TaFe4 (I4/m, no. 87) / DFT-r2SCAN / N(E_F) including spin-orbit coupling 0.56 per eV per atom / cohesive energy including spin-orbit coupling 5.20 eV atom⁻¹
CaIrSi (P4/nmm) / DFT-r2SCAN / N(E_F) including spin-orbit coupling 0.49 per eV per atom / cohesive energy including spin-orbit coupling 5.23 eV atom⁻¹
Ni3Pt (Cmcm, no. 63) / DFT-r2SCAN / N(E_F) including spin-orbit coupling 1.15 per eV per atom / cohesive energy including spin-orbit coupling 4.72 eV atom⁻¹
Am3O3S (R-3, no. 148) / DFT-r2SCAN / N(E_F) including spin-orbit coupling 1.19 per eV per atom
Ru2GaSn (P4/mmm, no. 123) / DFT-r2SCAN / N(E_F) including spin-orbit coupling 0.36 per eV per atom
Y2HfZrP4 (P2/m) / DFT-r2SCAN / N(E_F) including spin-orbit coupling 0.38 per eV per atom / cohesive energy including spin-orbit coupling 5.83 eV atom⁻¹
NaBiRhO4 (Imma, no. 74) / DFT-r2SCAN / N(E_F) including spin-orbit coupling 0.27 per eV per atom
LaCuAuIn (F-43m) / DFT-r2SCAN / N(E_F) including spin-orbit coupling 0.40 per eV per atom
ScTa2NbC4 (P2/m, no. 10) / DFT-r2SCAN / N(E_F) including spin-orbit coupling 0.27 per eV per atom / cohesive energy including spin-orbit coupling 7.76 eV atom⁻¹
Sr2RuPtIn4 (Amm2, no. 38) / DFT-r2SCAN / N(E_F) including spin-orbit coupling 0.56 per eV per atom
FrN4 (P6/mmm, no. 191) / r2SCAN+rVV10 / N(E_F) including spin-orbit coupling 0.42 per eV per atom
Ti5TaC6 (C2/m, no. 12) / DFT-r2SCAN / N(E_F) including spin-orbit coupling 0.18 per eV per atom / cohesive energy including spin-orbit coupling 7.35 eV atom⁻¹
Bi2Te (I4_1/amd, no. 141) / r2SCAN+rVV10 / N(E_F) including spin-orbit coupling 0.27 per eV per atom
Mg4Pt2Ag (R-3m, no. 166) / DFT-r2SCAN / N(E_F) including spin-orbit coupling 0.32 per eV per atom
La12Co6Pt (Im-3) / DFT-r2SCAN / N(E_F) including spin-orbit coupling 0.87 per eV per atom / cohesive energy including spin-orbit coupling 4.24 eV atom⁻¹
Ca6Au2N (P21/c) / DFT-r2SCAN / N(E_F) including spin-orbit coupling 0.49 per eV per atom
Tl2Cr3S6 (C2/m) / DFT-r2SCAN / N(E_F) including spin-orbit coupling 0.15 per eV per atom
Cs3In2I5Br2 (I4/mmm) / r2SCAN+rVV10 / N(E_F) including spin-orbit coupling 0.16 per eV per atom
Hf2BN (Cmcm, no. 63) / DFT-r2SCAN / N(E_F) including spin-orbit coupling 0.25 per eV per atom / cohesive energy including spin-orbit coupling 7.10 eV atom⁻¹
Mg3Pt (P6_3/mmc, no. 194) / DFT-r2SCAN / N(E_F) including spin-orbit coupling 0.42 per eV per atom / cohesive energy including spin-orbit coupling 3.16 eV atom⁻¹
La5Sn3O (P63/mcm) / DFT-r2SCAN / N(E_F) including spin-orbit coupling 0.47 per eV per atom
FeRh9Pt2 (P4/mmm) / DFT-r2SCAN / N(E_F) including spin-orbit coupling 1.21 per eV per atom / cohesive energy including spin-orbit coupling 5.23 eV atom⁻¹
Ta (P6_3/mmc, no. 194) / DFT-r2SCAN / N(E_F) including spin-orbit coupling 0.43 per eV per atom / cohesive energy including spin-orbit coupling 7.43 eV atom⁻¹; vs measured: Ta (Im-3m): cohesive energy 8.1 eV per atom (0 K)
MoNiIr2 (Pmmn, no. 59) / DFT-r2SCAN / N(E_F) including spin-orbit coupling 0.63 per eV per atom
IrCuZn4 (Cmcm) / DFT-r2SCAN / N(E_F) including spin-orbit coupling 0.22 per eV per atom / cohesive energy including spin-orbit coupling 2.87 eV atom⁻¹
Nb3Te4S2 (C2/m, no. 12) / r2SCAN+rVV10 / N(E_F) including spin-orbit coupling 0.30 per eV per atom
CoNi3Pt4 (I4/mmm) / DFT-r2SCAN / N(E_F) including spin-orbit coupling 0.98 per eV per atom / cohesive energy including spin-orbit coupling 4.99 eV atom⁻¹
Li2Ag2Au2InAl (P-4m2, no. 115) / DFT-r2SCAN / N(E_F) including spin-orbit coupling 0.26 per eV per atom
FrAmTe2 (R-3m, no. 166) / r2SCAN+rVV10 / N(E_F) including spin-orbit coupling 0.81 per eV per atom
Fe2CoPt5 (Pbam, no. 55) / DFT-r2SCAN / N(E_F) including spin-orbit coupling 0.47 per eV per atom / cohesive energy including spin-orbit coupling 5.22 eV atom⁻¹
MgTi2CrIr2Al2 (P-4m2, no. 115) / DFT-r2SCAN / N(E_F) including spin-orbit coupling 0.20 per eV per atom / cohesive energy including spin-orbit coupling 5.00 eV atom⁻¹
Mg8In2Sb (C2/m, no. 12) / DFT-r2SCAN / N(E_F) including spin-orbit coupling 0.40 per eV per atom